Calculated properties

crystal & space group & method & remark & result \\
\hline
Gd4ReBr4 & P4/ncc & r2SCAN+rVV10 & - & energy above hull 0.0 meV/atom; cohesive energy 4.80 eV/atom; density 7.15 g/cm³; formation energy with spin-orbit coupling -1.340 eV/atom \\
trigonal AcCs$_3$Np$_2$O$_9$ & No. 164 & DFT-r2SCAN & - & energy above hull 41 meV/atom; cohesive energy 5.55 eV/atom; density 7.67 g/cm³; formation energy with spin-orbit coupling -2.921 eV/atom \\
AlAsS4 & I222 & r2SCAN+rVV10 & - & energy above hull 101 meV/atom; cohesive energy 3.68 eV/atom; density 2.49 g/cm³ \\
Sr6PaO8 & Fm-3m & DFT-r2SCAN & - & energy above hull 30 meV/atom; cohesive energy 5.80 eV/atom; density 5.38 g/cm³; formation energy with spin-orbit coupling -3.140 eV/atom \\
C11H13BrO & P21 & r2SCAN+rVV10 & - & energy above hull 168 meV/atom; cohesive energy 4.71 eV/atom; density 1.60 g/cm³ \\
SrCaHf2O6 & Pmc21 & DFT-r2SCAN & - & energy above hull 10 meV/atom; cohesive energy 7.01 eV/atom; density 7.31 g/cm³; formation energy with spin-orbit coupling -3.640 eV/atom \\
tetragonal ordered Rb$_{0.2}$K$_{0.8}$Br & No. 139 & r2SCAN+rVV10 & - & energy above hull 5 meV/atom; cohesive energy 3.17 eV/atom; density 2.95 g/cm³ \\
trigonal Cs$_2$GdNdS$_4$ & No. 164 & r2SCAN+rVV10 & 4f levels left out & energy above hull 2 meV/atom; density 4.81 g/cm³; net moment without the 4f moments of Nd 0.00 μB per formula unit \\